Computed values

Within r2SCAN, HfNi₂Ta₃ (Fmm2) is found to have a colour CIELAB (L*) of 81, a colour CIELAB (a*) of 0.00, a colour CIELAB (b*) of 7 and a colour CIELAB (C*) of 7.
LaHBrI (R3m) was studied in HSE06+D3 (remark: without LO-TO splitting), where its top optical phonon equals 954 cm-1.